Computed values

| formula | space group | functional | electrons per atom (filled shells, La 5d) | band centre from the valence band top (filled shells, La 5d) [eV] | electrons per atom (filled shells, La 4f) | band centre from the valence band top (filled shells, La 4f) [eV] | electrons per atom (filled shells, Mo 4d) | band centre from the valence band top (filled shells, Mo 4d) [eV] |
|---|---|---|---|---|---|---|---|---|
| triclinic La2MoO4(SeO3)2 | P-1 | r2SCAN meta-GGA | 1.1 | -3.33 | 0.2 | -2.25 | 3.4 | -4.20 |